At the r2SCAN level, cubic Ni3Si (space group Pm-3m, No. 221) shows a transport spin polarization (negative if minority spins dominate) of 0.00 %, a smallest principal plasma frequency of 1.96 eV, an intraband plasma frequency maximised over crystal directions of 1.96 eV, a resistivity–mean free path product of 24.1 10⁻¹⁶ Ω m², a best-axis resistivity scaling figure of merit ρ0 × λ of 24.1 10⁻¹⁶ Ω m² and a ρ0λ along the worst transport axis of 24.1 10⁻¹⁶ Ω m².

At the r2SCAN+rVV10 level, rhombohedral PdSeY2 (space group R-3m, No. 166) shows a transport spin polarization (negative if minority spins dominate) of 0.00 %, a root mean square Fermi velocity of 3.74 10⁵ m/s, a smallest principal plasma frequency of 3.21 eV, a resistivity–mean free path product of 18.6 10⁻¹⁶ Ω m², a best-axis resistivity scaling figure of merit ρ0 × λ of 18.5 10⁻¹⁶ Ω m² and a ρ0λ along the worst transport axis of 18.7 10⁻¹⁶ Ω m².

According to r2SCAN, tetragonal Cu4MgP2 (space group P42/mnm, No. 136) has a transport spin polarization (negative if minority spins dominate) of 0.00 %, a smallest principal plasma frequency of 2.59 eV, an intraband plasma frequency maximised over crystal directions of 3.98 eV, a resistivity–mean free path product of 31.1 10⁻¹⁶ Ω m², a best-axis resistivity scaling figure of merit ρ0 × λ of 19.2 10⁻¹⁶ Ω m² and a ρ0λ along the worst transport axis of 44.8 10⁻¹⁶ Ω m².